Calculations on In3Tm (space group Pm-3m) with BLYP yield an E_f of -0.27 eV/atom.
With r2SCAN+rVV10 and r2SCAN, we obtain for chalcopyrite As2MgSn a stiffness matrix element C11 of 76.2 GPa, a stiffness matrix element C12 of 43.8 GPa, a stiffness matrix element C13 of 45.5 GPa, a stiffness matrix element C33 of 74.0 GPa, a stiffness matrix element C44 of 34.9 GPa and a stiffness matrix element C66 of 31.5 GPa.